Simulation summary

Compound  Space group  Functional  Remark  Result
Hg5STe4  Imm2, no. 44  PBEsol  -  cell volume 651.8 Å³; number of formula units Z 2; volume per atom 32.59 Å³
Cd7MgO8  P3m1, no. 156  PBE  -  cell volume 264.1 Å³; number of atoms in the cell 16; volume per atom 16.51 Å³
CdB2O4 (cadmium metaborate)  Ama2, no. 40  r2SCAN  -  volume of the unit cell (Z = 4) 247.2 Å³
PbF2 (lead(II) fluoride)  P4/nmm, no. 129  PBE0  -  cell volume 95.34 Å³; number of formula units Z 2
AlIn4N5  Cm, no. 8  HSE06  -  unit-cell volume 286.0 Å³; number of formula units Z 2; volume per atom 14.30 Å³
ThFe2Si2  I4/mmm  r2SCAN  -  unit cell volume (10 atoms) 164.4 Å³; volume per atom 16.44 Å³
Cr8Co3NiS16  R3m, no. 160  r2SCAN  -  cell volume (hexagonal axes, Z = 3) 1454 Å³
In4YAs5  I-4m2, no. 119  PBEsol  -  unit-cell volume (20 atoms) 583.0 Å³
AlAuH4  Cmmm, no. 65  PBE+D3(BJ)  -  conventional cell volume (Z = 2) 122.1 Å³; volume per atom 10.18 Å³
LiOH (lithium hydroxide)  P4/nmm, no. 129  rev-vdW-DF2  -  volume of the conventional unit cell 53.17 Å³; number of formula units Z 2; volume per atom 8.861 Å³
Bi3MnFeSb3O14  R-3m  PBEsol  not the ground state  unit cell volume (hexagonal axes) 852.3 Å³; number of formula units Z 3; volume per atom 12.91 Å³
ZnCd2STe2  I-4m2, no. 119  PBEsol  -  unit cell volume 344.8 Å³; number of atoms in the cell 12; volume per atom 28.74 Å³
Pt5Ru  Cmmm, no. 65  HSE06  -  volume of the unit cell (12 atoms) 177.8 Å³; volume per atom 14.81 Å³
ZnS (zinc sulphide)  P3m1, no. 156  HSE06  -  conventional cell volume 958.3 Å³; number of formula units Z 24; volume per atom 19.96 Å³
Hf5B6  Cmmm, no. 65  r2SCAN  -  cell volume V (Z = 2) 265.8 Å³; volume per atom 12.08 Å³
CrCu4Se5  R-3m, no. 166  r²SCAN+rVV10  -  unit cell volume (hexagonal axes, Z = 6) 1159 Å³; volume per atom 19.32 Å³
Ga2Ir7La3  R-3m, no. 166  r2SCAN  -  unit cell volume (hexagonal axes) 659.9 Å³; number of formula units Z 3; volume per atom 18.33 Å³
Sc4SiSe3  I4/mmm  r2SCAN  -  unit cell volume 327.0 Å³; number of atoms in the cell 16
NiGdGe3  Cmmm, no. 65  r2SCAN  -  cell volume (Z = 4) 361.4 Å³
GaYAlN3  C2/m  optB88-vdW  -  volume of the unit cell (24 atoms) 268.1 Å³
LiNiO2 (lithium nickelate)  I4_1/amd, no. 141  MACE-MPA-0 (machine-learned potential)  -  cell volume (16 atoms) 141.5 Å³; volume per atom 8.842 Å³
Ag4Sr  I4/mmm, no. 139  SevenNet-l3i5 (machine-learned potential)  -  conventional cell volume 232.9 Å³; number of formula units Z 2
PtIrF8  C2  r2SCAN  -  cell volume (Z = 2) 254.8 Å³; volume per atom 12.74 Å³
Mg3Pt2Sn2  R-3m  optPBE-vdW  -  conventional cell volume (hexagonal axes, 21 atoms) 422.3 Å³
MoTa2Ti6  P-3, no. 147  SevenNet-l3i5 (machine-learned potential)  doubtful  unit cell volume 153.5 Å³; number of atoms in the cell 9
SnH4 (tin tetrahydride)  P-3m1, no. 164  rev-vdW-DF2  -  volume of the conventional unit cell 89.00 Å³; number of formula units Z 1
BiSn2SbTe5  P1, no. 1  r2SCAN  -  volume of the unit cell (9 atoms) 314.6 Å³; volume per atom 34.95 Å³
Mn2Ge  I4/mmm  HSE06  doubtful  cell volume V 211.9 Å³; number of atoms in the cell 12; volume per atom 17.65 Å³
Al36CoTi36Zr35  R-3m, no. 166  r2SCAN  -  volume of the conventional unit cell (hexagonal axes) 5971 Å³; number of formula units Z 3; volume per atom 18.43 Å³
V2Nb2Ta  Cm, no. 8  r2SCAN  -  volume of the conventional unit cell (10 atoms) 162.2 Å³; volume per atom 16.22 Å³
SiBiSe3  P-31m, no. 162  r²SCAN+rVV10  -  unit-cell volume (Z = 2) 275.7 Å³
PbCdP2  I-42d, no. 122  r2SCAN  -  volume of the unit cell 433.4 Å³; number of formula units Z 4; volume per atom 27.09 Å³